Simulation summary

Within SOGGA, YScAl4 [F-43m] is found to have a volume of 18.8 Å³ per atom.
Y5Ag4In [P4/mmm, tetragonal] was studied in DFT (r2SCAN), where its volume equals 24.4 Å³ per atom.
NiRu4Ir5 [P4/mmm, tetragonal] was studied in DFT (r2SCAN), where its volume equals 13.6 Å³ per atom.
Within DFT (r2SCAN), CaHfZr2N4 [Imma, orthorhombic] is found to have a volume of 12.4 Å³ per atom.
Within r²SCAN+rVV10, K2PbNpSe4 [P2/m, monoclinic] is found to have a volume of 30.3 Å³ per atom.
Within DFT (r2SCAN), Sr2ScZrO6 [C2/m, monoclinic] is found to have a volume of 13.8 Å³ per atom.
Within hybrid DFT (HSE06), Pd3TeSe5 [R3, rhombohedral] is found to have a volume of 20.8 Å³ per atom.
LaRuB4 [Pbam] was studied in DFT (r2SCAN), where its volume equals 11.1 Å³ per atom.